Simulation summary

When K3YV2O8 (P-3m1) is calculated with r2SCAN (remark: has imaginary modes), the most imaginary phonon frequency is -52 cm-1, the highest phonon frequency is 1011 cm-1 and the highest longitudinal phonon frequency at gamma is 1011 cm-1.